Calculated properties

Compound, Space group, Case, Method, Result
calcium palladium germanide (Ca2Pd3Ge), "R-3m, no. 166", -, r²SCAN, volume 19 Å³/atom
Rh2As, Fm-3m, -, r²SCAN, mean linear thermal expansion at 300 K 8.3 ppm/K; mean linear thermal expansion from 300 to 1000 K 8.9 ppm/K; fully quasi harmonic thermal expansion at 300 K 8.7 ppm/K; electrons part of thermal expansion 0.1 ppm/K; mean Gruneisen parameter at 300 K 2.03; thermal pressure at 300 K 5.1 MPa/K
Hf2Sn3S9Se, "Cm, no. 8", "2D form, 2 ML", TASK, surface ionization energy 6.7 eV
copper mercury oxide (Cu2HgO4), "I41/a, no. 88", (103) surface plane, r²SCAN, surface energy 1.3 J/m2
tantalum ruthenium phosphide (TaRuP), "Pnma, no. 62", -, HSE06 + SOC, undoped conductivity over relaxation time (300 K) 84 ×10¹⁸ per Ω m s; undoped conductivity over relaxation time (600 K) 85 ×10¹⁸ per Ω m s; undoped conductivity over relaxation time (900 K) 86 ×10¹⁸ per Ω m s
pyrite-type magnesium peroxide, -, -, PBEsol, Poisson's ratio (Hill average) 0.238; longitudinal speed of sound in a polycrystal 8.725 km/s; transverse speed of sound in a polycrystal 5.113 km/s; elastic Debye temperature 797.5 K
Hf-Fe-Ga compound HfFe6Ga6, "Immm, no. 71", -, r²SCAN, "sizes of spin moments (with spin-orbit coupling, Fe) 2.52 μB; net spin moment (with spin-orbit coupling) 13.83 μB per formula unit"
chalcopyrite ZnGeSb2, "I-42d, no. 122", -, revPBE0, volume 29 Å³/atom
francium selenide (Fr2Se2), "Immm, no. 71", -, r²SCAN+rVV10, field gradient Vzz (Fr) -6.66 ×10²¹ V/m²; field gradient's asymmetry (Fr) 0.73; field gradient Vzz (Se) 61.1 ×10²¹ V/m²; field gradient's asymmetry (Se) 0.03
scandium palladium arsenide (ScPd5As), "P4/mmm, no. 123", -, r²SCAN, superconducting temperature at other mu star (0.10) 0.00 K; superconducting temperature at other mu star (0.16) 0.00 K
magnesium manganese tantalum nitride (Mg4MnTa3N8), "R-3m, no. 166", -, r²SCAN, wavelength (dip in reflectance) 730 nm; reflectance (dip in reflectance) 10 %
La-Rh-Sn compound LaRh3Sn2, "Imma, no. 74", -, r²SCAN, colour CIELAB (L*) 76; colour CIELAB (a*) 5; colour CIELAB (b*) 8; colour CIELAB (C*) 9
Na3VF6, P21/c, -, HSE06, theoretical least direct gap 3.72 eV
thallium silver plutonium telluride (Tl2Ag2PuTe4), "C2/m, no. 12", -, r²SCAN+rVV10, electron mass (at 8° from a) 1.4 m_e; electron mass (along b) 2.7 m_e; electron mass (at 8° from the normal to the ab plane) 10 m_e
Ti2MnFeIr2Al2, "P-4m2, no. 115", -, r²SCAN, quadrupole coupling size (Al) 0.948 MHz; highest NQR line (Al) 0.279 MHz
Cd(HSO4)2, "P21/c, no. 14", -, r²SCAN+rVV10, exfoliation energy 24.8 meV/Å²; exfoliation energy 43 meV/atom; exfoliation energy without relaxing the layer 54.1 meV/Å²; layer ionisation energy 7.86 eV; layer electron affinity 2.61 eV